Calculated properties

With r²SCAN, we obtain for CuInS2 (R3m) (remark: has imaginary modes) a most imaginary phonon frequency of -10 1/cm, a phonon cutoff frequency of 342 1/cm and a maximum longitudinal phonon frequency at the Gamma point of 338 1/cm.
Calculations on AlV3O6 (C2) with r2SCAN+U (remark: has imaginary modes) yield a most imaginary phonon frequency of -305 1/cm.
With r2SCAN+U, we obtain for lead nickel tungstate (Fm-3m) (remark: has imaginary modes) a most imaginary phonon frequency of -130 1/cm and a phonon cutoff frequency of 849 1/cm.
With r2SCAN+rVV10, we obtain for BaAgBSe3 (C2/m) (remark: has imaginary modes) a most imaginary phonon frequency of -12 1/cm, a phonon cutoff frequency of 765 1/cm and a maximum longitudinal phonon frequency at the Gamma point of 765 1/cm.
With r²SCAN, we obtain for Ba2MgB2S6 (R-3m) (remark: has imaginary modes) a most imaginary phonon frequency of -51 1/cm, a phonon cutoff frequency of 883 1/cm and a maximum longitudinal phonon frequency at the Gamma point of 883 1/cm.
Calculations on AgHg4F10 (C2/m) with r²SCAN (remark: has imaginary modes) yield a most imaginary phonon frequency of -129 1/cm, a phonon cutoff frequency of 466 1/cm and a maximum longitudinal phonon frequency at the Gamma point of 466 1/cm.
Calculations on NaZr2TiF11 (C2/m) with r2SCAN+U (remark: has imaginary modes) yield a most imaginary phonon frequency of -55 1/cm, a phonon cutoff frequency of 658 1/cm and a maximum longitudinal phonon frequency at the Gamma point of 658 1/cm.
With r²SCAN, we obtain for Sr3Ta2O8 (R-3m) (remark: has imaginary modes) a most imaginary phonon frequency of -101 1/cm, a phonon cutoff frequency of 916 1/cm and a maximum longitudinal phonon frequency at the Gamma point of 916 1/cm.
Calculations on BaIn2As2O7 (R32) with r²SCAN (remark: has imaginary modes) yield a most imaginary phonon frequency of -64 1/cm, a phonon cutoff frequency of 893 1/cm and a maximum longitudinal phonon frequency at the Gamma point of 893 1/cm.
Calculations on V3GeN (Cmcm) with r²SCAN (remark: has imaginary modes) yield a most imaginary phonon frequency of -88 1/cm and a phonon cutoff frequency of 669 1/cm.
Calculations on TCP (R-3m) with r²SCAN (remark: has imaginary modes) yield a most imaginary phonon frequency of -55 1/cm, a phonon cutoff frequency of 1196 1/cm and a maximum longitudinal phonon frequency at the Gamma point of 1196 1/cm.
Calculations on B-phase vanadium dioxide with r2SCAN+U (remark: has imaginary modes) yield a most imaginary phonon frequency of -119 1/cm.
With r²SCAN, we obtain for Hf3Cu4Si4 (Immm) (remark: has imaginary modes) a most imaginary phonon frequency of -31 1/cm and a phonon cutoff frequency of 414 1/cm.
With r²SCAN, we obtain for AgCu2TeO6 (C2/c) (remark: has imaginary modes) a most imaginary phonon frequency of -18 1/cm, a phonon cutoff frequency of 690 1/cm and a maximum longitudinal phonon frequency at the Gamma point of 679 1/cm.
Calculations on Bi2Pt2O7 (Fd-3m) with r²SCAN (remark: has imaginary modes) yield a most imaginary phonon frequency of -16 1/cm and a phonon cutoff frequency of 656 1/cm.
Calculations on α-LiNbWO6 with r²SCAN (remark: has imaginary modes) yield a most imaginary phonon frequency of -36 1/cm, a phonon cutoff frequency of 981 1/cm and a maximum longitudinal phonon frequency at the Gamma point of 981 1/cm.